Computed values

AmCm3(PO4)4 (Cm) | r2SCAN meta-GGA | volume of the unit cell 623.0 Å³ | number of atoms in the cell 48
rock salt strontium sulphide (Fm-3m, #225) | revPBE | volume of the unit cell (8 atoms) 228.3 Å³ | volume per atom 28.54 Å³
B2 RhZn | r2SCAN meta-GGA | volume of the unit cell (Z = 1) 26.60 Å³
SmCuSi (P63/mmc) | PET-OMat-S (machine-learned potential) | volume of the unit cell 117.8 Å³ | number of atoms in the cell 6
ZrTeSe4 (C2/m) | HSE06+D3(BJ) | volume of the unit cell (Z = 2) 298.0 Å³
LiMg3 (P4/mmm, #123) | r2SCAN meta-GGA | volume of the unit cell (Z = 1) 84.00 Å³
dihafnium selenide (Hf2Se) (P6_3/mmc, #194) | AM05 | volume of the unit cell (Z = 2) 121.0 Å³ | volume per atom 20.16 Å³
CdGa4P4S (R3m, #160) | HSE06 hybrid DFT | volume of the unit cell (hexagonal axes, 30 atoms) 635.8 Å³
IrTeCl (P3m1, #156) | r2SCAN+D4 | volume of the unit cell 72.15 Å³ | number of formula units Z 1 | volume per atom 24.05 Å³
HfZrAg (P4/nmm, #129) | HSE06 hybrid DFT | volume of the unit cell 126.7 Å³ | number of atoms in the cell 6 | volume per atom 21.12 Å³
SnSiGe2 (P3m1, #156) | DFT-LDA | volume of the unit cell (4 atoms) 96.57 Å³
Tb4GaSbS9 (Aea2) | B3LYP | volume of the unit cell (120 atoms) 2818 Å³
Fe2Ni5Al (P4/mmm, #123) | r2SCAN meta-GGA | volume of the unit cell 88.88 Å³ | number of atoms in the cell 8
LaSc2N3 (P-3m1) | MACE-MPA-0 (machine-learned potential) | volume of the unit cell 81.47 Å³ | number of formula units Z 1
Zn4Fe4Rh3TiO16 (C2/c) | HSE06 hybrid DFT | volume of the unit cell (Z = 4) 1212 Å³
CoPt3Pd4 (C2/m, #12) | SevenNet-l3i5 (machine-learned potential) | volume of the unit cell (Z = 2) 240.0 Å³
marcasite-type FeSe2 (Pnnm) | B3LYP | volume of the unit cell 106.0 Å³ | number of formula units Z 2
MgHg2Te3 (Cmc2_1, #36) | WC | volume of the unit cell 830.8 Å³ | number of atoms in the cell 24 | volume per atom 34.61 Å³
Hf2FeCu (P4/mmm, #123) | PET-OMat-S (machine-learned potential) | volume of the unit cell 64.84 Å³ | number of atoms in the cell 4 | volume per atom 16.21 Å³
Y4ScNi2Bi (I4/mcm) | DFT (PBE) | volume of the unit cell 787.8 Å³ | number of atoms in the cell 32 | volume per atom 24.62 Å³
Mg7ZnSc16O32 (P-43m, #215) | r2SCAN0 | volume of the unit cell 660.2 Å³ | number of formula units Z 1 | volume per atom 11.79 Å³
MoSSe (P-3m1) | rVV10 | volume of the unit cell (Z = 2) 119.7 Å³
perovskite SrNbNO2 | DFT (PBEsol) | volume of the unit cell 255.3 Å³ | number of formula units Z 4
RhNiAs (P4/nmm, #129) | DFT (PBEsol) | volume of the unit cell (Z = 2) 77.38 Å³